Computed values

With r²SCAN, Reuss's bound at 300 K, we obtain for MgRh2P in Cmcm a BR (300 K, r2SCAN) of 124.7 GPa.
Calculations on delta′-Ti2N with r²SCAN, Reuss's bound at 300 K yield a BR (300 K, r2SCAN) of 184.5 GPa.
Calculations on Hf3RhO in #63 with r²SCAN, Reuss's bound at 300 K yield a BR (300 K, r2SCAN) of 174.0 GPa.
Calculations on Y3ZrO in #221 with r²SCAN, Reuss's bound at 300 K yield a BR (300 K, r2SCAN) of 66.6 GPa.
Calculations on Ga4SbAs3 in #215 with r²SCAN, Reuss's bound at 300 K yield a BR (300 K, r2SCAN) of 64.3 GPa.
With r²SCAN, Reuss's bound at 300 K, we obtain for ScSbO4 in #30 a BR (300 K, r2SCAN) of 179.7 GPa.
With r²SCAN, Reuss's bound at 300 K, we obtain for La6Cu7ScO14 in #148 a BR (300 K, r2SCAN) of 108.0 GPa.
With r²SCAN, Reuss's bound at 300 K, we obtain for MgZnO2 in #26 a BR (300 K, r2SCAN) of 132.0 GPa.